According to r²SCAN, Ag6AuIn [P4/mmm] has a mean atomic volume of 18 A^3/atom.

At the r²SCAN+rVV10 level, Ir(001) on TiO2(101) (rutile structure) (remark: this method failed a lab check: a work of adhesion's change between two substrates) shows a work of separation W_sep of 2.13 J/m^2, a work of adhesion (limited to the metal's work of cohesion) of 2.13 J/m^2 and a contact angle θ of 114 °.

At the r²SCAN level, CaTeO4 [Pbcn] shows a principal component of the electric field gradient at the calcium site of 2.39 ×10²¹ V/m², a η of the EFG at Ca of 0.85, a magnitude of the Ca quadrupole coupling constant of 2.35 MHz, a highest Ca NQR frequency of 0.465 MHz, a principal component of the electric field gradient at the tellurium site of 9.44 ×10²¹ V/m² and a η of the EFG at Te of 0.72.

At the r²SCAN level, glassy Ta2O5-Al2O3-ZrO2 (23.4 mol% Al2O3 and 13.1 mol% ZrO2, balance Ta2O5) (remark: a learned potential made the glass) shows a DC dielectric constant of 14.668.

At the r²SCAN level, Ni2RhAl3 [P4/mmm] shows a real part of the dielectric function at 633 nm of -3.0 and an Im(ε) at 633 nm of 8.8.

According to r²SCAN+SOC, the (010) surface of TaNb2 [Cmmm] (6.9 Å film) has an E_surf of 2.5 J/m^2.

According to r²SCAN, Y6Mg23Te [Fm-3m] has an Y 4d PDOS per atom integrated over occupied states of 2.6, an yttrium 4d band centre (filled states only, Fermi level at zero) of -1.38 eV, a Te 5s PDOS per atom integrated over occupied states of 1.6, a tellurium 5s band centre (filled states only, Fermi level at zero) of -12.49 eV, a Te 5p PDOS per atom integrated over occupied states of 4.5 and a tellurium 5p band centre (filled states only, Fermi level at zero) of -4.27 eV.

According to r²SCAN, Mn3SnC [Pm-3m] has a Fermi-level DOS projected onto Mn 3d orbitals (per eV per Mn atom) of 0.99, a Fermi-level DOS projected onto Sn 5s orbitals (per eV per Sn atom) of 0.024, a Fermi-level DOS projected onto Sn 5p orbitals (per eV per Sn atom) of 0.39 and a Fermi-level DOS projected onto C 2p orbitals (per eV per C atom) of 0.15.

According to r²SCAN, La2Cu3AuAs4 [P-4m2] has a principal component of the electric field gradient at the lanthanum site of -0.77 ×10²¹ V/m², a η of the EFG at La of 0.90, a magnitude of the La quadrupole coupling constant of 3.83 MHz and a highest La NQR frequency of 0.749 MHz.

According to r²SCAN+U+rVV10, CsBiCo2Br8 [R-3] has a net magnetic moment μ of 0.0 Bohr magnetons per atom.

At the RPBE level, Ti5NbC6 [C2/m] shows an Ead of H using RPBE of -0.26 eV.

At the r²SCAN level, K3Cu3Th2S7 [Cmcm] shows a mean K Bader volume of 20.8 Å^3, a mean Cu Bader volume of 13.7 Å^3, a mean Th Bader volume of 20.5 Å^3 and a mean S Bader volume of 30.1 Å^3.